Simulation summary

GFN1-xTB (tight binding) predicts that SnGe2Si (Cm) has a unit cell volume (16 atoms) of 408.2 Å³ and a volume per atom of 25.51 Å³.

DFT-PBEsol gives LaBiO2Te (P21/m) a unit cell volume of 226.1 Å³ and a number of atoms in the cell of 10.

TM predicts that BeNaAgSiSe$_4$ (No. 82) has a unit cell volume of 354.6 Å³, a number of formula units Z of 2 and a volume per atom of 22.16 Å³.

DFT (LDA) gives FeCoPtNi (No. 47) a unit cell volume of 46.24 Å³, a number of formula units Z of 1 and a volume per atom of 11.56 Å³.

SOGGA11 predicts that Hg3SSe2 (Cmc21) has a unit cell volume of 751.4 Å³ and a number of formula units Z of 4.

DFT-HSE06 gives LaSn (P21/m) a unit cell volume (4 atoms) of 127.8 Å³.

MACE-MPA-0 (machine-learned potential) gives Zr$_2$Zn (No. 194) a unit cell volume (Z = 2) of 118.1 Å³.

PET-OMAD-S (machine-learned potential) predicts that SnSi$_2$Ge$_3$ (No. 22) has a unit cell volume (Z = 4) of 562.6 Å³.

DFT-r2SCAN gives LaRhIn (No. 189) a unit cell volume of 209.2 Å³ and a number of formula units Z of 3.

DFT-PBEsol predicts that ZrMnCoGe (F-43m) has a unit cell volume (Z = 4) of 212.4 Å³ and a volume per atom of 13.27 Å³.

PBE+D3(BJ) predicts that KYTiTaO$_6$ (No. 99) has a unit cell volume (Z = 1) of 123.8 Å³.

DFT-r2SCAN gives LiNaAl$_2$S$_4$ (No. 82) a unit cell volume of 342.2 Å³ and a number of formula units Z of 2.

rigid-ion Morse (force field) predicts that MgZnGeO$_4$ (No. 24) has a unit cell volume of 341.5 Å³ and a number of atoms in the cell of 28.

PET-OMAD-S (machine-learned potential) gives alpha-NiS (No. 194) a unit cell volume of 50.96 Å³ and a number of formula units Z of 2.

DFT-r2SCAN predicts that monoclinic CoGeO$_3$ has a unit cell volume of 439.6 Å³ and a number of formula units Z of 8.

DFT (LDA) gives Hf$_2$WAu (No. 123) a unit cell volume of 71.64 Å³ and a number of formula units Z of 1.

DFT-PBE predicts that Co$_4$Ag$_3$Al$_7$ (No. 156) has a unit cell volume of 203.2 Å³ and a number of formula units Z of 1.

DFT-r2SCAN gives Mn$_3$Ni$_3$As$_2$ (No. 160) a unit cell volume (hexagonal axes, Z = 3) of 342.7 Å³.

DFT-r2SCAN predicts that CdHg3S4 (Pmm2) has a unit cell volume (8 atoms) of 207.8 Å³ and a volume per atom of 25.98 Å³.

rev-vdW-DF2 predicts that Mg$_2$In$_2$Se$_3$Te$_2$ (No. 164) has a unit cell volume of 257.1 Å³ and a number of formula units Z of 1.

DFT-r2SCAN predicts that ZnGeS3 (R-3) has a unit cell volume (hexagonal axes, 30 atoms) of 593.5 Å³.

DFT-PBEsol predicts that SrGa$_2$Al$_2$ (No. 12) has a unit cell volume of 427.6 Å³, a number of atoms in the cell of 20 and a volume per atom of 21.38 Å³.

DFT-PBEsol predicts that In (No. 220) has a unit cell volume of 307.9 Å³ and a number of atoms in the cell of 12.

HISS gives Ba$_2$AgCuP$_2$ (No. 187) a unit cell volume of 149.2 Å³ and a number of atoms in the cell of 6.

rVV10 predicts that C15 YFe$_2$ has a unit cell volume of 385.7 Å³ and a number of formula units Z of 8.

DFT-PBEsol predicts that TiZn$_3$Ga$_3$ (No. 166) has a unit cell volume (hexagonal axes, Z = 3) of 340.4 Å³.

DFT-HSE06 gives HfV$_2$AlIn$_3$ (No. 42) a unit cell volume of 509.0 Å³ and a number of atoms in the cell of 28.

DFT-r2SCAN predicts that BaPbHf$_2$O$_6$ (No. 38) has a unit cell volume of 286.1 Å³ and a number of formula units Z of 2.

PBE+U predicts that Ba4CoMoO8 (Cmmm) has a unit cell volume of 449.4 Å³ and a number of formula units Z of 2.

DFT-PBEsol predicts that Mg4Te3Se (P-43m) has a unit cell volume of 251.5 Å³ and a number of atoms in the cell of 8.

r2SCAN+rVV10 predicts that Li$_2$InGaTe$_4$ (No. 82) has a unit cell volume of 497.1 Å³ and a number of formula units Z of 2.

DFT-PBEsol predicts that NaPdPS$_4$ (No. 140) has a unit cell volume (28 atoms) of 646.7 Å³.